DFT results

Calculations on In7P5Sb2 [R3m] with HSEsol yield a computed energy gap of 0.00 eV.
Calculations on SmCrS3 [Pnma, no. 62] with r2SCAN meta-GGA (remark: 4f levels left out) yield a computed energy gap of 0.65 eV.
With r2SCAN+rVV10, we obtain for CsBaSb [P63/mmc, no. 194] a computed energy gap of 0.83 eV.
With r2SCAN meta-GGA, we obtain for In3Al2Sb5 [Cm] a computed energy gap of 0.74 eV.
Calculations on ordered Mg0.125Cd0.875S0.125Se0.875 [P3m1, no. 156] with DFT-LDA yield a computed energy gap of 0.61 eV.
Calculations on V2CoAl [Immm, no. 71] with r2SCAN meta-GGA yield a computed energy gap of 0.00 eV.
With HSE06 hybrid DFT, we obtain for TiNbSe4 [C2/m, no. 12] a computed energy gap of 0.00 eV.
Calculations on inverse spinel dizinc stannate [Imma, no. 74] with DD-r2SCANH with spin-orbit coupling yield a computed energy gap of 3.96 eV.
With HSE06 hybrid DFT, we obtain for Sr2MnTeO6 [I4/m, no. 87] (remark: not the ground state) a computed energy gap of 2.46 eV.
Calculations on CsTbSe4 [P4/nbm, no. 125] with HSE06 hybrid DFT (remark: 4f levels left out) yield a computed energy gap of 1.25 eV.
Calculations on Ca6Ir6Al2Ga [Immm, no. 71] with DFT (PBEsol) yield a computed energy gap of 0.00 eV.
Calculations on CuGaGe2As4 [I-4] with HSE06 with spin-orbit coupling yield a computed energy gap of 0.47 eV.
With HSE06 hybrid DFT, we obtain for AuSb2P [Cm, no. 8] a computed energy gap of 0.00 eV.
Calculations on AuSi4As2 [C2/m] with optB88-vdW yield a computed energy gap of 0.00 eV.
Calculations on Li4Mg [R-3m] with r2SCAN meta-GGA yield a computed energy gap of 0.00 eV.
Calculations on W2Ru5Ni [Amm2] (+2% biaxial strain in the (001) plane, other dimensions held) with MS-B86bl yield a computed energy gap of 0.00 eV.
With HSE06 hybrid DFT, we obtain for CuGa2PS2 [I-4m2, no. 119] a computed energy gap of 1.59 eV.
Calculations on TiSn2O6 [P-31m, no. 162] (on the lattice of ZrSn2O6) with HSE06 hybrid DFT yield a computed energy gap of 3.61 eV.
With HSE06+D3, we obtain for tin ditelluride [P21/c, no. 14] a computed energy gap of 1.03 eV.
With DFT (PBEsol), we obtain for a thin film exposing the (100) face of Ti6RuFe (about 11 Å thick ({110} on the underlying tetragonal axes)) a computed energy gap of 0.00 eV.
Calculations on CdSiP2 [I-42d] with HSE06 hybrid DFT yield a computed energy gap of 2.01 eV. In experiments on it, the band gap is 2.1 eV (chalcopyrite, 77 K, pseudodirect).
Calculations on LaIrZn2 [R3m, no. 160] with r2SCAN meta-GGA yield a computed energy gap of 0.00 eV.
With G0W0 with spin-orbit coupling, we obtain for Sb(TeO3)Cl [Pnma, no. 62] a computed energy gap of 5.14 eV.
With HSE06 hybrid DFT, we obtain for the (100) facet of In4SbTe3 [I4/mmm, no. 139] (6.1 Å film) a computed energy gap of 0.00 eV.